Compound & Symmetry & System & Method & Result \\
\hline
Ag2 Cd1 S1 Sn1 Te3 & Cm & ε_[010] = -2%, uniaxial & DFT-PBEsol & energy relative to the unstrained cell 1.604 meV/atom; uniaxial stress, positive in tension -0.843 GPa \\
pyrite-type tin dioxide & Pa-3 & - & DFT (r2SCAN) & electron-phonon coupling λ with 0.1 electrons per atom in r2SCAN 0.43; logarithmic mean energy of the phonons that couple with 0.1 electrons per atom in r2SCAN 38.5 meV; superconducting temperature by anisotropic theory with 0.1 electrons per atom in r2SCAN 2.1 K; superconducting temperature with 0.1 electrons per atom in r2SCAN 2.3 K \\